DFT results

When Ti-site Nb in Sr₅Ti₂N₆ (space group C2/c) is calculated with DD-RSH-CAM (remark: further charges may be stable), the (0/+) charge transition level above the VBM is 2.61 eV and the (0/+) charge transition level below the CBM is 0.47 eV.
When O vacancy in hexagonal Y2O2S (space group P-3m1) is calculated with hybrid DFT (HSE06), the (+/2+) charge transition level above the VBM is 2.09 eV, the (+/2+) charge transition level below the CBM is 2.05 eV, the (0/+) charge transition level above the VBM is 2.88 eV, the (0/+) charge transition level below the CBM is 1.26 eV, the (−/0) charge transition level above the VBM is 4.02 eV and the (−/0) charge transition level below the CBM is 0.12 eV.
We ran DFT (r2SCAN) on a defect pair of Si on the C site and C-site N in 4H-silicon carbide (remark: at or just beyond a band edge in HSE06) and found that its (+/2+) charge transition level above the VBM is -0.28 eV.
When O vacancy in amorphous Ta2O5 (mean over sites) is calculated with DFT (r2SCAN) (remark: the same calculation in HSE06 failed its lab check; a learned potential made the glass), the (+/2+) charge transition level above the VBM is 3.56 eV, the (0/+) charge transition level above the VBM is 3.43 eV, the (−/0) charge transition level above the VBM is 3.89 eV, the (2−/−) charge transition level above the VBM is 3.76 eV, the (0/2+) charge transition level above the VBM is 3.50 eV and the (−/+) charge transition level above the VBM is 3.66 eV.
We ran hybrid DFT (HSE06) on Se on As's site in RbGe3As3 (space group Pnma) (site 4c at 0.12 0.25 0.42) and found that its (−/+) charge transition level above the VBM is 0.89 eV and its (−/+) charge transition level below the CBM is 0.33 eV.
When a defect pair of a missing N atom and N-site C in sinoite (disilicon dinitride oxide) is calculated with PBE0 (remark: C_N–v_N(0) can rearrange into a lower defect; C_N–v_N can rearrange into a lower defect), the (−/0) charge transition level above the VBM is 4.29 eV.
We ran r2SCAN with HSE06 band edges on C on O's site in Li4GeO4 (space group Cmcm) (site 8g at 0.2 0.54 0.25) (remark: further charges may be stable) and found that its (0/2+) charge transition level above the VBM is 2.44 eV, its (0/2+) charge transition level below the CBM is 3.75 eV, its (−/0) charge transition level above the VBM is 4.14 eV and its (−/0) charge transition level below the CBM is 2.05 eV.
When Bi on Zn's site in Bi2ZnZrO6 (space group R3) is calculated with r2SCAN with HSE06 band edges (remark: further charges may be stable), the (−/+) charge transition level above the VBM is 3.16 eV and the (−/+) charge transition level below the CBM is 1.10 eV.